Computed values

1. Y3ZrAl8 in R3m: r2SCAN CIELAB lightness L* 83, color coordinate a* -1, b* coordinate in CIELAB colour space 5, C*$_{ab}$ 5
2. Nb5Au4Si4 in I4/m: r2SCAN CIELAB lightness L* 76, color coordinate a* 1, b* coordinate in CIELAB colour space 1, C*$_{ab}$ 1